r²SCAN+rVV10 predicts that the (100) surface of Ba2Zr3S8 in C2/m has a surface ionization energy of 4.70 eV. r²SCAN+D4 gives the (11-20) face of Al2In2NP3 in P3m1 (slab thickness = 5.8 Å) a surface ionization energy of 5.57 eV.